{"compound": "Ni8Co", "space_group": "I4/mmm, tetragonal", "method": "PBEsol+DMFT", "γ [mJ/(mol K²)]": 215.55}
{"compound": "PtCaRa2O6", "space_group": "Fm-3m, cubic", "method": "r2SCAN meta-GGA", "ΔE_hull [meV/atom]": 0.0, "cohesive energy per atom [eV atom⁻¹]": 4.90, "total density of states (TDOS) at E_F [per eV per atom]": 0.24, "Sommerfeld parameter γ from the bare DOS at E_F [mJ/(mol K²)]": 5.7, "crystal density [g/cm^3]": 8.56, "heat of formation with spin-orbit effects included [eV atom⁻¹]": -2.145}